DFT results

NdNiGe (space group Pnma, #62); r2SCAN; volume of the conventional unit cell (12 atoms) 228.5 Å³
elpasolite Cs₂NaInCl₆; r²SCAN+D3(BJ); volume of the conventional unit cell (40 atoms) 1155 Å³
Sn₂CN₄ (space group Aea2, #41); PBEsol; cell volume V 532.5 Å³; number of atoms in the cell 28; volume per atom 19.02 Å³
PbCuTe2 (space group P4/mmm); PET-OMat-S (machine-learned potential); volume of the conventional unit cell 114.7 Å³; number of formula units Z 1; volume per atom 28.66 Å³
Cs₂NaGaI₆ (space group Fm3̄m, #225); r²SCAN+rVV10; unit-cell volume (40 atoms) 1619 Å³; volume per atom 40.47 Å³
BaMn₂O₄ (space group P2₁/c, #14); r²SCAN+U; volume of the unit cell (14 atoms) 199.6 Å³; volume per atom 14.26 Å³
BaSr₃Bi₂Fe₂O₁₂ (space group P1, #1); r²SCAN+U; volume of the unit cell 269.8 Å³; number of formula units Z 1
orthorhombic GdVO₃; r²SCAN+U; cell volume 230.6 Å³; number of atoms in the cell 20
SrMg₂N₂ (space group P3̄m1, #164); PET-OMAD-S (machine-learned potential); cell volume 71.23 Å³; number of formula units Z 1
Ag₃Po (space group Pmmn, #59); r2SCAN; cell volume V (Z = 2) 172.8 Å³
Cs2PdTe2 (space group Immm); r²SCAN+rVV10; unit cell volume (10 atoms) 378.9 Å³; volume per atom 37.89 Å³
Sc₂O₂Se (space group I4/mmm, #139); RPBE; cell volume V (Z = 2) 154.4 Å³; volume per atom 15.44 Å³
LaNiGa (space group P21/c); r2SCAN; volume of the unit cell (Z = 4) 249.1 Å³
Pd₅AgSn₃ (space group P6₃/mcm, #193); r2SCAN; unit-cell volume (Z = 2) 308.5 Å³
Ba₂P (space group R3̄m, #166); r2SCAN; cell volume (hexagonal axes, Z = 3) 446.2 Å³; volume per atom 49.58 Å³
PtN₂S₂ (space group C2/m, #12); r²SCAN+rVV10; cell volume V (Z = 2) 198.5 Å³
Ti₂PdNiZn₂In₂ (space group P4̄m2, #115); r2SCAN; unit cell volume (Z = 1) 125.6 Å³; volume per atom 15.70 Å³
CsBrCl₂ (space group R3̄m, #166); r2SCAN; cell volume V (hexagonal axes) 403.2 Å³; number of formula units Z 3
Ti₂Ir₅Rh (space group I4/mmm, #139); r2SCAN; unit cell volume (16 atoms) 228.7 Å³
Ga₄Al₃P₆As (space group R3m, #160); r2SCAN; cell volume (hexagonal axes) 868.1 Å³; number of formula units Z 3
Fe₃HfN₄ (space group R3m, #160); r2SCAN; volume of the unit cell (hexagonal axes, 24 atoms) 273.4 Å³; volume per atom 11.39 Å³
In₆Bi₂SbTe₂Se (space group Cm, #8); r2SCAN; conventional cell volume (24 atoms) 698.6 Å³
Ca₃Cu₂Ga₄ (space group C2/m, #12); r2SCAN; cell volume (Z = 2) 367.4 Å³
CuFeCl₃I (space group P1, #1); SevenNet-l3i5 (machine-learned potential) (remark: not the ground state); conventional cell volume (Z = 1) 190.3 Å³
TiGe (space group P2₁3, #198); r2SCAN; unit cell volume (Z = 4) 130.2 Å³
LiCrAsBr (space group P3m1, #156); MACE-MPA-0 (machine-learned potential); conventional cell volume (4 atoms) 78.97 Å³; volume per atom 19.74 Å³
TaN (space group I4₁md, #109); r2SCAN; unit-cell volume (Z = 4) 86.16 Å³; volume per atom 10.77 Å³
FeAu₅Ag₂ (space group I4/mmm, #139); PBEsol; cell volume (Z = 2) 261.1 Å³
K₂Te (space group Fm3̄m, #225); PET-OMAD-S (machine-learned potential); unit cell volume (Z = 4) 530.0 Å³
Ba₂ZnCu (space group P4/mmm, #123); LDA; unit cell volume 115.8 Å³; number of atoms in the cell 4; volume per atom 28.96 Å³
1T-TaS2 (space group P-3m1); PBE+D3(BJ); unit cell volume (Z = 1) 55.43 Å³; volume per atom 18.48 Å³
Cd₄ZnHgTe₆ (space group Pm, #6); PBEsol; volume of the conventional unit cell 399.4 Å³; number of formula units Z 1